{"formula": "Y₃FeTe", "sg": "P2₁/m", "xc": "r2SCAN+rVV10", "unit cell volume [Å³]": 262.9, "number of formula units Z": 2}
{"formula": "Ag₂Au₅Zn₅", "sg": "C2/m", "xc": "r2SCAN", "volume of the unit cell [Å³]": 386.6, "number of atoms in the cell": 24}
{"formula": "CoRuCl₆", "sg": "R3̄", "xc": "r2SCAN+U", "unit cell volume (hexagonal axes, 24 atoms) [Å³]": 506.9, "volume per atom [Å³]": 21.12}
{"formula": "GdZnSi", "sg": "P6̄m2", "xc": "r2SCAN+rVV10", "unit cell volume (3 atoms) [Å³]": 59.43, "volume per atom [Å³]": 19.81}